DFT results

compound & space group & case & method & remark & result \\
\hline
Ba2Mg3Pd2 & C2/m & - & r²SCAN & - & L* value 79; colour parameter a* 3; CIELAB yellow-blue coordinate b* 7; chroma C* 7 \\
Ba3MgTc2O9 & P-3m1 & - & r²SCAN & - & EFG V_zz (Mg) -0.17 ×10²¹ V/m²; η_Q(Mg) 0.38; absolute value of the nuclear quadrupole coupling constant of magnesium 0.819 MHz; maximum magnesium nuclear quadrupole resonance (NQR) frequency 0.239 MHz; EFG V_zz (Tc) 4.63 ×10²¹ V/m²; η_Q(Tc) 0.12 \\
PdY & Cmcm & - & MEAM (force field) & - & atomic volume 21.7 Å³/atom \\
Cs4BeH6 & Cm & - & r²SCAN+rVV10 shifted to the HSE06 gap & - & n (λ = 589 nm, E at 9° to c) 1.74; b-axis refractive index at 589 nm 1.75; 589 nm index of refraction with vibration direction approximately normal to (100) 1.75 \\
AuCs3F6 & P-1 & at 4 GPa & HSE12 & - & theoretical direct band gap 4.123 eV \\
Ga3In5P6Sb2 & Fmm2 & neutral copper interstitial, 32-atom cell, from the pure elements & HSE06 & doubtful: it includes the strain energy of another functional's geometry & formation energy 1.88 eV \\
Aurivillius-phase SrBi2Ta2O9 & Cmc21 & Er on Bi's site, in the growth that favours it most & r²SCAN with HSE06 band edges & - & formation energy (E_F = E_g/2) 0.72 eV \\
B4HfNi2 & Immm & - & r²SCAN & - & mean Bader effective charge Q_B of Hf 1.74 e; mean Bader effective charge Q_B of Ni 0.22 e; mean Bader effective charge Q_B of B -0.55 e \\